Simulation summary

## KSn(C2O4)F (No. 14)
r2SCAN+rVV10 results
elastic stiffness C44: 17.6 GPa
elastic stiffness C55: 14.1 GPa
elastic stiffness C66: 8.2 GPa
elastic stiffness C15: 2.4 GPa
elastic stiffness C25: -3.4 GPa
elastic stiffness C35: -11.4 GPa

## BaMgIn (No. 44)
r2SCAN results
unsigned quadrupole coupling constant (QCC) of In: 138 MHz
frequency of the uppermost In NQR line: 23.0 MHz

## Mn3Co4Ga (No. 139)
r2SCAN results
maximum local moment m_max: 3.16 μB
magnetisation μ_0M: 1.79 T

## C4H5N3O5 (No. 2), P = 1 GPa
LDA results
remark: doubtful
m_h* (harmonic average over directions): 3.207 m_e

## cristobalite silica (No. 92)
HSE06+BSE results
E_B of the lowest-lying direct exciton: 1.240 eV
index of refraction at 589 nm (excitons included): 1.561
measured: refractive index 1.484 (low-cristobalite, at 589 nm, 298 K, synthetic, mean index, white light, immersion); SiO2 (α-quartz, P3121): exciton binding energy 0.6 eV (single crystal, approximate, absorption edge minus first exciton peak)

## SrCaFe2As2F2 (No. 99), 300 K
r2SCAN results
κ_L,a: 6.5 W/m·K
lattice thermal conductivity along the b axis: 6.5 W/m·K
κ_ph ∥ c: 3.8 W/m·K

## Ta2WTe6 (No. 12)
r2SCAN+rVV10 results
shear modulus of elasticity: 24.5 GPa
Young's modulus of elasticity: 60.9 GPa
Poisson's ratio: 0.24
crystallographic density D_x: 9.13 g/cm3
B: 32.6 GPa
universal elastic anisotropy (A_U): 3.3

## Lu3W on a-ZrO2
r2SCAN results
remark: a learned potential made the glass
electrode work function (WF) after interface cleavage: 3.174 eV
W_sep (unrelaxed): 4.445 J/m2

## elpasolite Rb2KGaF6
r2SCAN results
cell volume per atom: 17 A^3/atom

## Ti5Pd6Zn (Immm)
r2SCAN results
cell volume per atom: 15 A^3/atom

## hafnium diphosphide (No. 140)
r2SCAN results
ε″ (interband, 3 eV): 16
ε″ (interband, 5 eV): 15

## CsAs2Se3 (Pnma), Br on Se's site, site 4c at 0.09 0.25 0.59
r2SCAN+rVV10 with HSE06 band edges results
PL band width W(300 K) for hole capture by the 0 state: 0.35 eV

## rock-salt ZnO (Fm-3m)
r2SCAN + spin-orbit coupling results
intrinsic σ/τ at 900 K: 0.0013 ×10¹⁸ per Ω m s

## SrAgBiSe3 (No. 11), 300 K
r2SCAN+rVV10 results
single-grain lattice thermal conductivity κ_l (a axis, 100 nm grain): 0.54 W/m·K
grain-interior phonon thermal conductivity parallel to b at 100 nm grain size: 0.94 W/m·K
lattice thermal conductivity along the c axis within a single 100 nm grain: 0.57 W/m·K

## K2InI3 (Immm)
r2SCAN+rVV10 results
m_h* along b: 0.26 m_e
m*_h,a: 4.4 m_e

## aluminum tantalate (No. 12), O-site Cl, atomic position 4i: 0.14, 0, 0.03
r2SCAN with HSE06 band edges results
remark: further charges may be stable
ZPL position for hole capture by a center of charge 0: 4.80 eV
reorganisation energy λ for hole capture by a centre of charge 0: 0.72 eV
average phonon energy ⟨ħω⟩ for hole trapping at a defect of charge 0: 94 meV
classical barrier for nonradiative hole capture in charge state 0: 5.74 eV
peak emission energy E_em for hole capture at charge 0 (if radiative): 4.07 eV
PL band width W(300 K) for hole capture by the 0 state: 0.63 eV

## GaAlO2 (No. 166), +2.4% uniaxial deformation along [1-100]
r2SCAN results
lowest optical phonon frequency at Γ (imaginary shown as negative): 115.8 cm-1

## Ag2US3 (No. 12)
r2SCAN results
⟨q_Bader⟩(Ag): 0.40 e
⟨q_Bader⟩(U): 2.12 e
⟨q_Bader⟩(S): -0.97 e

## MnICl (P21/m)
r2SCAN+U+rVV10 shifted to the HSE06 gap results
RI (λ = 589 nm, ⊥ ab plane): 2.03
refractive index n_a at 589 nm: 2.04
refractive index n along [010] at λ = 589 nm: 2.08

## Tl5Nb2S4Cl9 (No. 71)
r2SCAN+rVV10 results
elastic stiffness C11: 47.3 GPa
elastic stiffness C12: 13.4 GPa
elastic stiffness C13: 15.3 GPa
elastic stiffness C22: 33.0 GPa
elastic stiffness C23: 27.6 GPa
elastic stiffness C33: 46.3 GPa

## Nb9Cu (No. 65)
PET-OMat-S (machine-learned potential) results
incompressibility: 166 GPa

## Zn2CrO4 (No. 74)
r2SCAN+U results
m(Cr): 1.91 μB

## CsCuTcBr6 (No. 149)
r2SCAN+rVV10 results
cesium 5p occupation number per atom: 6.0
band center ε_5p − E_VBM of occupied Cs states: -8.53 eV
copper 3d occupation number per atom: 9.8
band center ε_3d − E_VBM of occupied Cu states: -0.90 eV
technetium 4d occupation number per atom: 5.4
band center ε_4d − E_VBM of occupied Tc states: -3.74 eV

## Si2BP (I-42d)
r2SCAN shifted to the HSE06 gap results
ordinary refractive index at 589 nm: 3.41
n_c(589 nm): 3.32

## indium sulfide (No. 141), In-site Zr, Wyckoff site 16h, x = 0, y = 0.02, z = 0.67, growth conditions giving the lowest defect formation energy
r2SCAN with HSE06 band edges results
remark: further charges may be stable
energy of formation for net charge +1 with the electron chemical potential at the VBM: -1.19 eV
energy of formation for net charge 0 with the electron chemical potential at the VBM: 0.66 eV

## Ca3MoN4 (No. 31)
r2SCAN results
remark: signs depend on the cell's orientation
NLO coefficient d33: -4.62 pm/V
NLO coefficient d31: 3.42 pm/V
NLO coefficient d32: 1.93 pm/V

## amorphous Ga79Ge21 oxide
r2SCAN+rVV10 results
remark: a learned potential made the glass
mean Born effective charge of gallium: 2.97 e
mean Born effective charge of germanium: 3.49 e
mean Born effective charge of oxygen: -1.91 e

## zircon-type scandium vanadate, n-type conduction
PBEsol on HSE06 bands results
μ_drift (∥ a, 300 K): 28 cm² V⁻¹ s⁻¹
300 K charge-carrier drift mobility parallel to the c-axis: 34 cm² V⁻¹ s⁻¹

## TiV3Al2 (P4/nmm)
r2SCAN results
Ti-site V_zz: 0.86 ×10²¹ V/m²
EFG asymmetry (Ti): 0.00
unsigned quadrupole coupling constant (QCC) of Ti: 5.16 MHz
frequency of the uppermost Ti NQR line: 1.11 MHz

## La2ScTaO7 (No. 74), p-type carriers
HSE06 + spin-orbit coupling results
S at carrier concentration 1e+18 cm⁻³ and T = 600 K: 726 μV K⁻¹
S at carrier concentration 1e+19 cm⁻³ and T = 600 K: 528 μV K⁻¹
S at carrier concentration 1e+20 cm⁻³ and T = 600 K: 332 μV K⁻¹
S at carrier concentration 1e+21 cm⁻³ and T = 600 K: 149 μV K⁻¹

## Sr3WN4 (Pbca)
r2SCAN results
E above hull: 0.0 meV per atom
cohesive energy: 5.24 eV per atom
crystallographic density D_x: 5.61 g/cm3
formation energy with SOC: -1.175 eV per atom

## calcium polonide (No. 225)
Boltzmann equation in r2SCAN results
fraction of the phonon thermal conductivity carried by interband tunneling at room temperature (r2SCAN BTE): 0.65 %
r2SCAN Boltzmann-transport lattice thermal conductivity anisotropy (highest/lowest direction) at room temperature: 1.00
lattice contribution to the thermal conductivity along the least conducting axis at room temperature, calculated by solving the BTE with the r²SCAN functional: 8.05 W/m·K
mean relative phonon linewidth at room temperature (BTE, r2SCAN): 2.23 %
mean phonon thermal conductivity at room temperature calculated with the r2SCAN functional: 8 W/m·K